Calculated properties

BaSiF6 (barium fluorosilicate) (#216) by PBE → cell volume 528.6 Å³, number of atoms in the cell 32
HfZrAg8 (C2/m) by LDA → cell volume V 337.8 Å³, number of atoms in the cell 20